r2SCAN+U predicts that Li4Mn3FeO8 (space group R-3m) has an energy above hull of 69 meV/atom and a density of 4.29 g/cm³.
r2SCAN predicts that Sr4ZnTi3O12 (space group Im-3m) has a shear modulus of 89.3 GPa, a Young's modulus of 225 GPa, a Poisson ratio of 0.26, a density of 5.18 g/cm³, a hydrostatic bulk modulus of 157 GPa and a universal anisotropy index of 0.00.
r2SCAN+rVV10 predicts that C24H30Cd2N2O10 (space group P-1) has an elastic constant (C11) of 30.2 GPa, an elastic constant (C12) of 16.5 GPa, an elastic constant (C13) of 18.7 GPa, an elastic constant (C22) of 30.9 GPa, an elastic constant (C23) of 13.5 GPa and an elastic constant (C33) of 32.1 GPa.
HSE06+SOC predicts that Y2MgTe4 (space group C2/m) has a undoped conductivity over relaxation time (best conducting, 600 K) of 4.1e-05 ×10¹⁸ per Ω m s, a undoped conductivity over relaxation time (best conducting, 900 K) of 0.0055 ×10¹⁸ per Ω m s, a undoped conductivity over relaxation time (second, 600 K) of 3.3e-05 ×10¹⁸ per Ω m s, a undoped conductivity over relaxation time (second, 900 K) of 0.0039 ×10¹⁸ per Ω m s, a undoped conductivity over relaxation time (third, 600 K) of 2.1e-05 ×10¹⁸ per Ω m s and a undoped conductivity over relaxation time (third, 900 K) of 0.0023 ×10¹⁸ per Ω m s.